DFT results

At the r2SCAN level, Fe9W2Nb (R-3m, No. 166) shows a Nb-4d N(EF) per eV per Nb atom of 1.37, a W-5d N(EF) per eV per W atom of 0.92 and a Fe-3d N(EF) per eV per Fe atom of 0.68.
At the r2SCAN level, SnInNi2Ba (P4/nmm, No. 129) shows a DOS(EF) of 0.78 per eV per atom.